BiSn3Rh4 (Pm, No. 6); r2SCAN; N(EF) 0.43 per eV per atom
CsLaCdO3 (P21/m); r2SCAN; unsigned quadrupole coupling constant (QCC) of La 99.6 MHz; highest La NQR frequency 20.6 MHz; electric field gradient (EFG) Vzz at cadmium nuclei -23.5 ×10²¹ V/m²; EFG asymmetry (Cd) 0.32
Ta2Cr3Ge (P63/mmc); r2SCAN; reflectivity for light of wavelength 450 nm 56 %; reflectivity for light of wavelength 550 nm 58 %; reflectivity for light of wavelength 633 nm 60 %; reflectivity for light of wavelength 650 nm 60 %
Sr4ZrN4 (P-1); r²SCAN + spin-orbit coupling (remark: The undoped crystal's own electrons and holes change the coefficient by 10 μV/K or more up to 10¹⁸ per cm³ at 900 K, and the second set's often at heavier doping and lower temperature too. Those values hang on the gap, and on giving electrons and holes the same relaxation time. r2SCAN usually makes a gap too narrow. HSE06 gives these bands a gap of 1.76 eV); undoped thermopower at 900 K with ∇T along the direction of best electrical conduction -619 μV/K; Seebeck coefficient α without doping (second most conductive axis, T = 900 K) -643 μV/K; intrinsic thermopower along the third most conductive direction at 900 K -614 μV/K